DFT results

We ran hybrid DFT (HSE06) on the (11-20) surface of TiHf2NbC4 (R3m) (4.8 Å film) and found that its WF is 3.83 eV. We ran DFT (r2SCAN) on the (100) surface of ZrTi2Al4 (I4/mmm) (ending in 2 Al over ZrTi2) and found that its WF is 4.49 eV. We ran hybrid DFT (HSE06) on CrB-type ScGa(100) (slab thickness = 11.9 Å) and found that its WF is 3.76 eV. We ran r²SCAN+rVV10 on Rh$_5$CuIn$_6$(010) (Pmmn) and found that its WF is 4.69 eV. When Hf$_5$CoZn$_4$(110) (P4/mmm) (slab thickness = 9.1 Å) is calculated with DFT (r2SCAN), the WF is 4.31 eV. When Hf$_6$In$_2$N(10-10) (P-3m1) is calculated with DFT (r2SCAN), the WF is 4.11 eV. We ran DFT (r2SCAN) on MnCoB$_3$(001) (Cmcm) (terminated by MnCoB$_3$ over MnCoB$_3$) and found that its WF is 5.19 eV. We ran DFT (r2SCAN) on the (112) surface of NiRhGe4 (P4/mmm) (no spin) and found that its WF is 4.76 eV. When B1 holmium monoselenide(110) (terminated by half a layer of HoSe over HoSe) is calculated with DFT (r2SCAN), the WF is 2.50 eV. We ran DFT (r2SCAN) on the (20-1) surface of LaY2Ni4Zn2 (C2/m) (ending in Y over Ni) and found that its WF is 2.88 eV. We ran HISS+SOC on a (110) film of Hf2ZnIn (about 8 Å thick, with Mg for the outermost In) and found that its WF is 4.01 eV. We ran r²SCAN+rVV10 on the (0001) surface of C40 TaSi2 (P6422) and found that its WF is 4.27 eV. In the lab, TaSi2 (P6222) shows a work function of 4.71 eV (298 K). We ran DFT (r2SCAN) on Eu$_2$Pd$_3$Ag$_{14}$(10-11) (R-3m) and found that its WF is 3.79 eV. When the (100) surface of CaPd2InGa (P4/nmm) (6.5 Å film) is calculated with MS-B86bl, the WF is 3.72 eV. We ran DFT (r2SCAN) on ScRhGe(10-10) (P-62m) (terminated by Sc over Ge) and found that its WF is 3.78 eV. When Fe$_3$Al$_2$Si$_4$(001) (Cmcm) (terminated by half a layer of Si over Si) is calculated with DFT (r2SCAN), the WF is 4.68 eV.